## Fe2Al in I4/mmm, tetragonal
N12 results
total magnetic moment: 4.05 μB/formula unit

## TaB3 in R-3m, rhombohedral
DFT-r2SCAN results
total magnetic moment: 0.00 μB/formula unit

## La2Rh6P in Fm-3m
DFT-r2SCAN results
total magnetic moment: 0.80 μB/formula unit

## ErCu4Ag in F-43m, cubic
r2SCAN+rVV10 results
remark: 4f moments left out
total magnetic moment: 0.00 μB/formula unit

## Li2CaTl in Fm-3m, cubic
DFT-r2SCAN results
total magnetic moment: 0.00 μB/formula unit

## BaZnIn3 in I4mm, tetragonal
DFT-r2SCAN results
total magnetic moment: 0.00 μB/formula unit

## Ba6Sr2Mg in C2/m, monoclinic
DFT-r2SCAN results
total magnetic moment: 0.00 μB/formula unit

## γ-Y2Si2O7
DFT-r2SCAN results
total magnetic moment: 0.00 μB/formula unit

## La3CoSn in P-1, triclinic
DFT-r2SCAN results
total magnetic moment: 0.00 μB/formula unit

## HfWRu in Cmcm
DFT-r2SCAN results
total magnetic moment: 0.00 μB/formula unit

## Cu5Te4 in P4mm, tetragonal
DFT-r2SCAN results
total magnetic moment: 0.00 μB/formula unit

## CrRhO4 in P21/c, monoclinic
r2SCAN+U results
total magnetic moment: 1.00 μB/formula unit

## K3Nb3O6(BO3)2 in P31m, trigonal
r2SCAN+rVV10 results
total magnetic moment: 0.00 μB/formula unit

## Bi2ZnTiO6 in I4mm, tetragonal
r2SCAN+U results
total magnetic moment: 0.00 μB/formula unit

## PdNi2 in C2/c, monoclinic
DFT-PBEsol results
remark: another spin order may be lower
total magnetic moment: 1.69 μB/formula unit

## CeGeO in I4/mmm, tetragonal
DFT-r2SCAN results
total magnetic moment: 0.00 μB/formula unit

## Nb6PdGa in Pm-3, cubic
DFT-r2SCAN results
remark: the magnetic order is undecided
total magnetic moment: 1.70 μB/formula unit

## Ag16Cu8AuP7Se32 in P1, triclinic
DFT-r2SCAN results
total magnetic moment: 0.00 μB/formula unit

## Cs2Sc5Cu6Sn6 in P3m1, trigonal
r2SCAN+rVV10 results
total magnetic moment: 0.00 μB/formula unit

## MnNiAl2 in P4/mmm, tetragonal
DFT-r2SCAN results
total magnetic moment: 2.8 μB/formula unit

## LiFeCoGe in I-4m2, tetragonal
DFT-r2SCAN results
total magnetic moment: 0.00 μB/formula unit

## In2Zr8N9 in R-3m, rhombohedral
DFT-PBEsol results
total magnetic moment: 0.00 μB/formula unit

## Rb2MnTe2 in Ibam, orthorhombic
DFT-r2SCAN results
total magnetic moment: 0.00 μB/formula unit

## Na5CoO2S in P4/mmm
DFT-r2SCAN results
total magnetic moment: 0.00 μB/formula unit